{"formula": "melt-quenched amorphous (Ta2O5)0.37(TeO2)0.63", "xc": "r2SCAN+rVV10", "remark": "a learned potential made the glass", "mass density (ρ) [g/cm^3]": 6.419, "Young's modulus E [GPa]": 63.938, "average cation coordination": 4.884, "average distance between bonded atoms [Å]": 1.956, "formation energy [eV/atom]": -2.203}
{"formula": "Ba2SrB6O12", "sg": "R-3c, rhombohedral", "xc": "r2SCAN", "ab-plane effective electron mass [m_0]": 0.70, "electron effective mass along [001] [m_0]": 0.42}
{"formula": "Ba2MgAs2", "sg": "Ibam, orthorhombic", "xc": "r2SCAN", "band gap E_g neglecting spin-orbit coupling (r2SCAN) [eV]": 0.95}
{"formula": "CuAgMgSiSe2Te2", "sg": "C2", "xc": "r2SCAN", "electron effective mass [m_0]": 0.15}
{"formula": "SrMg9Pd2", "sg": "I41/amd, tetragonal", "xc": "r2SCAN", "density of electronic states at ε_F [per eV per atom]": 0.57}
{"formula": "alpha-Mg2C3", "case": "holes", "xc": "HSE06 with spin–orbit coupling", "S at carrier concentration 1e+18 cm⁻³ and T = 300 K [μV K⁻¹]": 604, "S at carrier concentration 1e+19 cm⁻³ and T = 300 K [μV K⁻¹]": 406, "S at carrier concentration 1e+20 cm⁻³ and T = 300 K [μV K⁻¹]": 212, "S at carrier concentration 1e+21 cm⁻³ and T = 300 K [μV K⁻¹]": 65}
{"formula": "SrAg2Se2", "sg": "I4/mmm, tetragonal", "xc": "r2SCAN shifted to the HSE06 gap", "computed absorption onset energy minus bandgap [eV]": 0.24, "optical absorption edge at 10 μm⁻¹ (direct transitions only) [eV]": 2.37, "direct absorption coefficient at 589 nm [per μm]": 7.0, "theoretical maximum power conversion efficiency of a 0.5 μm thick solar cell from direct absorption [%]": 25.3}
{"formula": "Na2AgMgF6", "sg": "P21/c", "xc": "HSE06", "computed bandgap [eV]": 3.15}
{"formula": "rock-salt YBi", "sg": "Fm-3m", "case": "(110) surface, ending in half a plane of YBi over YBi", "xc": "r2SCAN+rVV10", "work function Φ [eV]": 4.03}
{"formula": "La2Pd2O7", "sg": "Fd-3m, cubic", "xc": "r2SCAN", "mean energy of the longitudinal polar phonons [meV]": 40}
{"formula": "Ca4SnN4", "sg": "P-1, triclinic", "xc": "PET-OMat-S (machine-learned potential)", "volume [Å³/atom]": 17.0}
{"formula": "RuPS", "sg": "P21/c", "case": "interstitial H, in the growth that favours it most", "xc": "r2SCAN with HSE06 band edges", "defect formation enthalpy with the Fermi energy at midgap [eV]": 1.54}
{"formula": "NbVSb4", "sg": "Cm, monoclinic", "xc": "PBEsol", "bulk modulus [GPa]": 105}
{"formula": "zinc blende ZnSe", "xc": "WC", "computed widest DOS gap near the Fermi level E_F [eV]": 1.126, "computed highest occupied to lowest unoccupied eigenvalue gap [eV]": 1.126, "experimental value": "band gap = 2.7 eV (p-type)"}
{"formula": "C20H24Cl4N6Zn2", "sg": "P-1, triclinic", "xc": "r2SCAN+rVV10", "minimum hydrogen–carbon bond distance d_min [Å]": 1.08, "minimum nitrogen–carbon bond distance d_min [Å]": 1.16, "minimum nitrogen–zinc bond distance d_min [Å]": 2.05, "minimum zinc–chlorine bond distance d_min [Å]": 2.20}
{"formula": "Nb6Mn5Fe", "sg": "Immm, orthorhombic", "xc": "r2SCAN", "V_zz at the Fe nucleus [×10²¹ V/m²]": 1.74, "iron electric field gradient (EFG) asymmetry parameter": 0.05}
{"formula": "CaFeCoAs2", "sg": "I-4m2, tetragonal", "xc": "r2SCAN", "ρλ figure of merit along the worst transport axis [×10⁻¹⁶ Ω m²]": 27.3}
{"formula": "Ta2CAs", "sg": "P63/mmc, hexagonal", "xc": "r2SCAN", "electron occupation of the 5d subshell per tantalum atom": 3.9, "DOS-weighted average of E − E_F over occupied Ta 5d states [eV]": -4.21, "electron occupation of the 2p subshell per carbon atom": 3.3, "DOS-weighted average of E − E_F over occupied C 2p states [eV]": -5.39, "electron occupation of the 4s subshell per arsenic atom": 1.5, "DOS-weighted average of E − E_F over occupied As 4s states [eV]": -12.42}
{"formula": "BaAl2Se4", "sg": "Cccm, orthorhombic", "xc": "an estimate of Ce³⁺'s light (r2SCAN+U ΔSCF and a learned potential's force constants, scaled to measurement)", "est. Ce(III) 5d-to-4f transition energy in emission [eV]": 3.08}
{"formula": "Ag2MgGeO4", "sg": "I-4", "case": "Mg vacancy", "xc": "HSE06", "transition level ε(-2/-1) measured from the VBM [eV]": 1.20, "transition level ε(-2/-1) measured down from the CBM [eV]": 0.78}
{"formula": "La2CuAg3", "sg": "Fmmm, orthorhombic", "xc": "r2SCAN", "Drude plasma energy ħΩ_p [eV]": 4.40, "RMS Fermi velocity [×10⁵ m/s]": 5.22, "interconnect figure of merit ρλ [×10⁻¹⁶ Ω m²]": 14.2, "plasma frequency along the direction where it is lowest [eV]": 3.57, "ħω_p (max) [eV]": 4.83, "ρλ along the most favorable axis [×10⁻¹⁶ Ω m²]": 12.0}
{"formula": "CoPt2Cu", "sg": "R-3m, rhombohedral", "xc": "r2SCAN", "saturation magnetisation μ_0M_s [T]": 0.52, "spin polarization at the Fermi level [%]": -52}
{"formula": "CdZn3Se4", "sg": "P-43m, cubic", "case": "substitutional aluminum on the zinc site", "xc": "r2SCAN with HSE06 band edges", "transition level ε(0/+1) measured from the VBM [eV]": 2.08, "donor ionization energy (0/+1) [eV]": 0.02}
{"formula": "Ca2ZrWO6", "sg": "P21/c", "xc": "HSE06", "high-frequency dielectric constant": 5.06, "n": 2.25, "birefringence Δn": 0.062, "below-gap reflectance": 0.148, "high-frequency polarizability α_∞ [Å³ per formula unit]": 17.2}
{"formula": "Rb3VBr6", "sg": "P21/c", "xc": "HSE06", "computed bandgap [eV]": 2.89}
{"formula": "Ti2AlC", "sg": "R3m", "xc": "r2SCAN", "root-mean-square displacement of Ti along one axis at 0 K [Å]": 0.037, "root-mean-square displacement of Al along one axis at 0 K [Å]": 0.056, "root-mean-square displacement of C along one axis at 0 K [Å]": 0.051}
{"formula": "Rb2H2SSe", "sg": "Pm, monoclinic", "xc": "r2SCAN", "formation energy from the elements [eV/atom]": -0.87}
{"formula": "BeS", "sg": "R3m, rhombohedral", "case": "at 300 K", "xc": "r2SCAN", "lattice contribution to the thermal conductivity [W/(m·K)]": 120, "lattice thermal conductivity κ_pure of isotopically pure material [W/(m·K)]": 130, "phonon thermal conductivity for a grain size of 100 nm [W/(m·K)]": 45, "phonon thermal diffusivity [mm²/s]": 57, "heat capacity at constant volume (C_v) [MJ/(m³ K)]": 2.08, "heat-capacity-weighted anharmonic phonon linewidth as a percentage of frequency": 0.31}
{"formula": "Mg2Ni2In", "sg": "C2/c, monoclinic", "xc": "r2SCAN", "ρλ figure of merit along the worst transport axis [×10⁻¹⁶ Ω m²]": 29.7}
{"formula": "Al4HfZr2C6", "sg": "R-3m", "xc": "PET-OMAD-S (machine-learned potential)", "remark": "without LO-TO splitting", "highest Γ-point phonon frequency [cm-1]": 774}
{"formula": "V4SnC2S", "sg": "P-6m2, hexagonal", "xc": "r2SCAN", "average atomic basin volume of vanadium from Bader analysis [Å^3]": 9.0, "average atomic basin volume of tin from Bader analysis [Å^3]": 23.3, "average atomic basin volume of carbon from Bader analysis [Å^3]": 11.4, "average atomic basin volume of sulfur from Bader analysis [Å^3]": 16.9}
{"formula": "AuSb2P", "sg": "Pmm2, orthorhombic", "xc": "HSE06", "computed bandgap [eV]": 0.00}